First-principles data

type-I clathrate NaBa$_3$Si$_{23}$ | DFT-r2SCAN | cell volume V (Z = 2) 1088 Å³ | volume per atom 20.15 Å³
BaAlP2O8 [P-3m1] | SCAN+rVV10 | unit cell volume (Z = 1) 158.0 Å³
Mg6S5Se [C2/m] | DFT-PBEsol | conventional cell volume (24 atoms) 428.7 Å³
cubic zinc sulphide | AM05 | unit cell volume 157.7 Å³ | number of formula units Z 4